DFT results

1. Pb7S2SeTe4 (space group R3m): PET-MAD-S 1.6 (machine-learned potential) ΔEf -0.58 eV atom⁻¹
2. half-Heusler lithium zinc nitride, conduction electrons: HSE06 with spin–orbit coupling thermopower at 900 K for a doping level of 1e+18 cm⁻³ -428 μV/K, thermopower at 900 K for a doping level of 1e+19 cm⁻³ -237 μV/K, thermopower at 900 K for a doping level of 1e+20 cm⁻³ -88 μV/K
3. monoclinic Pd8CuBi2 (space group C2/m, No. 12): DFT-r2SCAN absorption cross section per particle volume (C_abs/V) for a small sphere immersed in water, 400 to 700 nm 20 μm²/μm³, absorption cross section per particle volume (C_abs/V) for a small sphere immersed in water, 700 to 1350 nm 4.8 μm²/μm³
4. tetragonal NbTa8 (space group I4/mmm, No. 139): DFT-r2SCAN average volume per atom 18.1 A^3/atom
5. tetragonal Zr2VAg (space group P4/mmm, No. 123): DFT-r2SCAN Néel temperature 184 K, molecular-field ordering temperature 259 K, spin-wave bandwidth 165 meV, maximum magnon propagation speed 21 km/s
6. hexagonal CaPd2Ga3 (space group P6/mmm, No. 191): PET-MAD-S 1.6 (machine-learned potential) G_VRH 44.51 GPa, polycrystalline Young's modulus (Hill) 114.5 GPa, elastic stiffness constant C11 132.2 GPa, elastic stiffness constant C12 50.28 GPa, elastic stiffness constant C13 66.49 GPa, elastic stiffness constant C33 190.1 GPa
7. Ti2Pt2Pd (space group P4/mbm), Ir substituting for Pt, 1 in 12: DFT (LDA) (remark: doubtful: it includes the strain energy of another functional's geometry) substitutional energy 0.20 eV
8. LiSr6Ru2O12 (space group C2/m): DFT-r2SCAN mean Li Bader volume 2.7 Å^3, mean Sr Bader volume 16.3 Å^3, mean Ru Bader volume 9.3 Å^3, mean O Bader volume 13.9 Å^3
9. tetragonal Ba2Mg2As2O (space group I4/mmm, No. 139): DFT-PBEsol G_VRH 31.58 GPa, polycrystalline Young's modulus (Hill) 76.57 GPa, elastic stiffness constant C11 96.56 GPa, elastic stiffness constant C12 43.57 GPa, elastic stiffness constant C13 17.20 GPa
10. a-Ti-Pb-Nb-O (cation ratio Ti:Pb:Nb = 51:40:9): r2SCAN+rVV10 (remark: a learned potential made the glass; this method failed its lab check; its conductivities tend to be low) kAF (T = 600 K) 0.771 W m⁻¹ K⁻¹
11. orthorhombic Rb2HgSe2 (space group Ibam, No. 72): r2SCAN+rVV10 shear modulus of elasticity 7.0 GPa, modulus of elasticity 19.1 GPa, Poisson's ratio 0.36, crystal density 5.05 g/cm³, B 22.0 GPa, universal anisotropy factor AU 1.2
12. rock-salt vanadium carbide: DFT-r2SCAN crystal density 5.87 g/cm³, E_compound − E_competing phases 72 meV per atom, E_coh 6.68 eV atom⁻¹, electronic density of states at the Fermi level N(EF) 0.54 per eV per atom [observed: density = 5.77 g/cm³ (face-centred cubic), cohesive energy = 338 kcal/mol, or 7.33 eV per atom]
13. triclinic LiLa2CrO6 (space group P-1, No. 2): r2SCAN+U electron band mass 8.60 m₀
14. Cr3Ge (space group Pm-3n), -3% biaxial strain in the (001) plane, other dimensions held: PET-OMAD-S (machine-learned potential) (remark: without LO-TO splitting) highest-frequency Γ mode without LO–TO splitting 383 1/cm
15. monoclinic Sr2RhZn2 (space group C2/m, No. 12): DFT-r2SCAN stiffness matrix element C44 21.4 GPa, stiffness matrix element C55 17.8 GPa, stiffness matrix element C66 18.3 GPa, stiffness matrix element C15 0.3 GPa, stiffness matrix element C25 5.9 GPa, stiffness matrix element C35 -3.1 GPa
16. MnInF3 (space group Ama2): r2SCAN+U energy above hull (E_hull) 126 meV per atom, crystal density 4.06 g/cm³